Computed values

According to r²SCAN, Al3SiO6F (space group R3m) has a total spin moment of 0.00 μB per formula unit. According to rev-vdW-DF2, CoI2 (space group R-3m) (remark: other calculations of this phase find no net moment) has a total magnetic moment of 1.00 μB/formula unit. At the r²SCAN level, orthorhombic BeSiP2 (space group Pna2_1, orthorhombic) shows a total magnetic moment of 0.00 μB/formula unit. According to GGA-PBEsol, CaMgPd2H6 (space group R32) has a net moment of 0.00 μB/formula unit.